First-principles data

CaMnSiO4(OH) [P212121] was studied in r²SCAN+U and HSE06, where its elastic constant (C44) equals 61.1 GPa, its elastic constant (C55) equals 72.7 GPa and its elastic constant (C66) equals 50.4 GPa. BaNi3Sn2 [P6_3/mmc] was studied in r2SCAN, where its electrons per atom (filled shells, Sn 5p) equals 3.3 and its band centre from the Fermi level (filled shells, Sn 5p) equals -2.83 eV.